Crystal	Symmetry	Functional	Result
KAlTe2	I-42d	HSE06+D3	calculated least direct gap 3.01 eV; calculated band gap with spin-orbit coupling 2.88 eV; density 4.02 g/cm³; energy above competing phases 74 meV/atom
triclinic C<sub>32</sub>H<sub>16</sub>Cl<sub>2</sub>GeN<sub>8</sub>	P-1, no. 2	HSE06	calculated least direct gap 1.33 eV; calculated band gap with spin-orbit coupling 1.30 eV